First-principles data

| crystal | symmetry | theory | result |
|---|---|---|---|
| Sc2TeSe2 | Fdd2 | r2SCAN+rVV10 | conventional cell volume 2057 Å³; number of atoms in the cell 80; volume per atom 25.71 Å³ |
| cubic LiBeSb | No. 216 | r2SCAN+D3(BJ) | unit cell volume 214.4 Å³; number of atoms in the cell 12 |
| Pb3SnTe2Se2 | C2/m | SevenNet-0 (machine-learned potential) | unit cell volume (16 atoms) 514.1 Å³ |
| orthorhombic PbPtS₃ | No. 62 | r2SCAN+rVV10 | volume of the conventional unit cell (20 atoms) 414.0 Å³ |